Simulation summary

* MnAl6Si2 (P-62m): DFT-PBEsol conventional cell volume (Z = 1) 136.2 Å³